{"compound": "scandium iron germanide (ScFe6Ge4)", "space_group": "R-3m", "method": "DFT-r2SCAN", "unit cell volume (hexagonal axes, 33 atoms) [Å³]": 449.1}
{"compound": "copper indium telluride (CuInTe2)", "space_group": "R3m", "method": "r2SCAN+rVV10", "unit cell volume (hexagonal axes) [Å³]": 356.9, "number of formula units Z": 3}
{"compound": "RuPN", "space_group": "Pmn2_1", "method": "DFT-r2SCAN", "unit cell volume [Å³]": 69.10, "number of atoms in the cell": 6}
{"compound": "In(NH3)F3", "space_group": "R3c", "method": "DFT-r2SCAN", "unit cell volume (hexagonal axes) [Å³]": 433.9, "number of atoms in the cell": 48}
{"compound": "lead tin telluride (Pb4SnTe5)", "space_group": "I4/mmm", "method": "DFT-PBEsol", "unit cell volume (20 atoms) [Å³]": 660.0}
{"compound": "scandium rhodium phosphide (Sc2Rh5P2)", "space_group": "P4/mmm", "method": "DFT-r2SCAN", "unit cell volume (9 atoms) [Å³]": 133.8, "volume per atom [Å³]": 14.87}
{"compound": "cadmium beryllium telluride (CdBe4Te5)", "space_group": "I-4m2", "method": "PET-MAD-S 1.6 (machine-learned potential)", "unit cell volume [Å³]": 497.4, "number of atoms in the cell": 20}
{"compound": "intermetallic SrCa2MgAg4", "space_group": "R-3m", "method": "DFT-r2SCAN", "unit cell volume (hexagonal axes) [Å³]": 598.6, "number of atoms in the cell": 24}
{"compound": "Ta10Ge6B", "space_group": "P-31m", "method": "DFT-r2SCAN", "unit cell volume [Å³]": 268.6, "number of atoms in the cell": 17}
{"compound": "antifluorite K2Te", "method": "DFT-PBE", "unit cell volume [Å³]": 558.0, "number of formula units Z": 4}
{"compound": "InSbTe4", "space_group": "C2/m", "method": "vdW-DF-cx", "unit cell volume [Å³]": 364.8, "number of formula units Z": 2}
{"compound": "monoclinic CBr4", "method": "rev-vdW-DF2", "unit cell volume (160 atoms) [Å³]": 4777}